DFT results

[DFT-r2SCAN] Cs2 Na1 O4 P1 (space group P21/m): electron effective mass along a direction 26° from [10−1] = 0.39 m₀, electron effective mass along the b axis = 0.43 m₀, electron effective mass along a direction 8° from [101] = 0.45 m₀
[DFT-HSE06] Ge1 Hg6 S8 (space group P-42m): calculated direct band gap = 1.13 eV, bandgap calculated with spin–orbit coupling (SOC) = 1.11 eV